Calculated properties

[DFT (r2SCAN)] MnHC2O3 [P21/c]: cell volume per atom = 10.4 Å³ per atom